DFT results

At the r2SCAN+SOC level, Rb2KPdF6 in No. 87 shows an electronic DOS in a window of about ±0.4 eV centered on the Fermi energy of 0.286 states/eV per atom.